Task: estimate the EAM (force field) result for Co7 Ti1 [P$\bar{6}$m2].
Answer: volume of the unit cell 94.91 Å³ and number of formula units Z 1

Q: What does r2SCAN meta-GGA give for Ge1 O3 Zn1 [C2/m]?
A: The conventional cell volume (Z = 4) is 209.3 Å³.

Task: estimate the DFT (PBEsol) result for Ga2Al3SbAs4 [I-4m2].
Answer: unit cell volume 481.3 Å³ and number of formula units Z 2

Q: What does r2SCAN meta-GGA give for Br4 Cl2 Pd1 Tl2 [I4/mmm]?
A: The unit cell volume (Z = 2) is 521.2 Å³.

Task: estimate the r2SCAN meta-GGA result for F6 I1 Tl1 [R$\bar{3}$m].
Answer: unit cell volume (hexagonal axes) 452.2 Å³ and number of formula units Z 3

Q: What does PBE+U give for DyCo3O6 [Cmmm]?
A: The conventional cell volume is 224.0 Å³ and the number of atoms in the cell is 20.

Task: estimate the optB88-vdW result for WSTe [Pm].
Answer: volume of the unit cell 136.5 Å³, number of atoms in the cell 6 and volume per atom 22.74 Å³

Task: estimate the HSE06+D3 result for I1 P1 Te1 [R3m].
Answer: unit cell volume (hexagonal axes) 249.7 Å³ and number of atoms in the cell 9